Simulation summary

r2SCAN meta-GGA run on K5AgO2Po [#123] finished: ΔH_f = -1.10 eV/atom
r2SCAN meta-GGA run on Zr2Nb [#12] finished: elastic stiffness C11 = 148 GPa, elastic stiffness C12 = 90.3 GPa, elastic stiffness C13 = 86.6 GPa, elastic stiffness C22 = 146 GPa, elastic stiffness C23 = 75.1 GPa, elastic stiffness C33 = 155 GPa
r²SCAN+rVV10 run on C12H16Cl2N2O [#2] finished: zz component of the O electric-field-gradient tensor in its principal axis system = -13.9 ×10²¹ V/m², EFG asymmetry parameter η at the O site = 0.81, abs(C_Q) for O = 8.59 MHz, frequency of the uppermost O NQR line = 2.34 MHz
HSE06 hybrid DFT run on LiCuZnGeS4 [Pc] finished: atomic volume = 19.6 A^3/atom